Calculated properties

rhombohedral Cr$_2$W$_3$O$_{12}$ in R$\bar{3}$, #148 | r²SCAN+U | calculated minimum direct band gap 3.38 eV | calculated E$_g$ (with SOC) 3.30 eV
hexagonal ScNi$_2$Si in P6$_3$/mmc, #194 | SCAN | calculated E$_{gap}$ 0.00 eV
Hf$_{0.55}$Nb$_{0.45}$O$_{2.23}$ glass | r²SCAN+rVV10 (remark: a learned potential made the glass; this method failed its lab check; its conductivities tend to be low) | Allen-Feldman thermal conductivity at 300 K 0.800 W/(m·K) | heat diffusivity at 300 K 0.334 mm²/s
KTaO2 in R3m | SevenNet-l3i5 (machine-learned potential) | compression modulus 161 GPa
Hf2ZrNiPd3As4 in Pm | DFT (r2SCAN) | ⟨q$_{Bader}$⟩(Hf) 1.74 e | ⟨q$_{Bader}$⟩(Zr) 1.66 e | ⟨q$_{Bader}$⟩(Ni) -0.13 e | ⟨q$_{Bader}$⟩(Pd) -0.52 e | ⟨q$_{Bader}$⟩(As) -0.86 e
Ru2TaNbN4 in P3m1 | DFT (r2SCAN) | atomic volume 12.5 A^3/atom
hexagonal V$_4$AlSnC$_2$ in P$\bar{6}$m2, #187 | DFT (r2SCAN) | atomic volume 12.6 A^3/atom
Na2TlSbBr6 in R3 | r²SCAN+rVV10 | calculated minimum direct band gap 2.88 eV | calculated E$_g$ (with SOC) 2.44 eV
rhombohedral Y$_3$Mg$_2$VS$_8$ in R$\bar{3}$m, #166, 300 K | DFT (r2SCAN) | median mean free path of heat-carrying phonons 100 nm | thermal-conductivity-weighted median phonon group velocity 2.8 km/s | thermal-conductivity-weighted median phonon lifetime 28 ps
rhombohedral Sc$_4$In$_3$N$_7$ in R3m, #160 | DFT (r2SCAN) (remark: without LO-TO splitting) | ω$_{max}$(Γ) 645 cm-1
cubic Sc$_4$MgNi in F$\bar{4}$3m, #216 | DFT (r2SCAN) | relative change in magnetic moment per unit volumetric strain, (dM/M)/(dV/V) 0.81 | bulk modulus of elasticity 66.1 GPa
Cr2B in I4/mcm | DFT (r2SCAN) | compression modulus 314 GPa
tetragonal SrCo$_2$Ge$_2$ in I4/mmm, #139 | DFT (r2SCAN) | crystallographic density D$_x$ 6.50 g cm⁻³ | energy relative to the most stable decomposition products -19 meV per atom | cohesive energy per atom 4.16 eV per atom | DOS(E$_F$) 0.29 per eV per atom
tetragonal Ta$_2$PdPt$_9$ in P4/mmm, #123 | DFT (r2SCAN) | absolute value of eQV_zz/h at the palladium nucleus 43.5 MHz | maximum palladium nuclear quadrupole resonance (NQR) frequency 13.0 MHz
tetragonal CaCu$_2$Sn$_2$ in I4/mmm, #139 | SevenNet-0 (machine-learned potential) (remark: without LO-TO splitting) | ω$_{max}$(Γ) 167 cm-1
Ti4SiN2 in Cmcm | DFT (r2SCAN) | imaginary dielectric function ε$_2$ (interband only) at 3 eV 14 | imaginary dielectric function ε$_2$ (interband only) at 5 eV 8.4